When Al2SbAs (R3m, no. 160) is calculated with r2SCAN+rVV10, the magnetic moment is 0.00 μB/formula unit.
When SrMg8Zn3Te12 (P1, no. 1) is calculated with r2SCAN+rVV10, the magnetic moment is 0.00 μB/formula unit.
We ran GGA-PBE on CeRuSi (P4/nmm, no. 129) and found that its magnetic moment is 0.00 μB/formula unit.
We ran MS2 on Mn2Cu3Ge (P63/mmc, no. 194) (remark: not the ground state) and found that its magnetic moment is 8.07 μB/formula unit.
When La12PuW5O36 (P-1, no. 2) is calculated with r²SCAN, the magnetic moment is 2.00 μB/formula unit.
We ran r2SCAN+D4 on HgTaBr7 (P1) and found that its magnetic moment is 0.00 μB/formula unit.
We ran r²SCAN on Sr2ZrTiO6 (P4/mmm, no. 123) and found that its magnetic moment is 0.00 μB/formula unit.
We ran LDA on RaCrS2 (P4/nmm, no. 129) (remark: other calculations of this phase find no net moment) and found that its magnetic moment is 3.88 μB/formula unit.
We ran r²SCAN on Mn2ZnSi3 (Amm2, no. 38) and found that its magnetic moment is 0.00 μB/formula unit.
We ran r²SCAN on CoSi(PO4)2 (C2, no. 5) and found that its magnetic moment is 0.00 μB/formula unit.
We ran revPBE on CaTiAsBr (Pmm2, no. 25) (remark: another spin order may be lower) and found that its magnetic moment is 1.93 μB/formula unit.
We ran PBEsol+SOC on Ru2CoNi (P-6m2, no. 187) (remark: another spin order may be lower) and found that its magnetic moment is 0.82 μB/formula unit.
When Ni8Cd (I4/mmm) is calculated with r²SCAN (remark: another spin order may be lower), the magnetic moment is 5.09 μB/formula unit.
When HgVF6 (R-3, no. 148) is calculated with r²SCAN, the magnetic moment is 0.00 μB/formula unit.
We ran GGA-PBE on ThCr2Si2-type CeIr2Si2 and found that its magnetic moment is 0.53 μB/formula unit.
When TlCuHfS3 (Cmcm) is calculated with r2SCAN+rVV10, the magnetic moment is 0.00 μB/formula unit.
When LaCoO3 (R3m, no. 160) is calculated with r2SCAN+U (remark: the magnetic order is undecided), the magnetic moment is 2.0 μB/formula unit.
When Bi2Ta3S6 (P63/mcm, no. 193) is calculated with r²SCAN, the magnetic moment is 0.00 μB/formula unit.
When Sr2GeS4 (P21, no. 4) is calculated with r2SCAN+rVV10, the magnetic moment is 0.00 μB/formula unit.
When ThTeF2 (P4/nmm, no. 129) is calculated with r2SCAN+rVV10, the magnetic moment is 0.00 μB/formula unit.
When κ-Hf9Mo4Ge is calculated with r²SCAN, the magnetic moment is 0.00 μB/formula unit.
We ran r2SCAN+U on CdFeO3 (R-3c) and found that its magnetic moment is 4.0 μB/formula unit.
When Nb3As4 (I-43d, no. 220) is calculated with r2SCAN+rVV10, the magnetic moment is 0.00 μB/formula unit.
When CdMn3Se2Te2 (R3m, no. 160) is calculated with HSE (remark: not the ground state), the magnetic moment is 15.00 μB/formula unit.